First-principles data

crystal & space group & case & functional & density of states within about 0.4 eV of the Fermi level [states/eV per atom] \\
\hline
Ti5VC2N4 & Cm & W substituting for Ti (site 4 of 5), 1 in 15 & HISS & 0.257 \\
NbSe2 & P6_3mc, #186 & - & DFT-LDA & 0.740 \\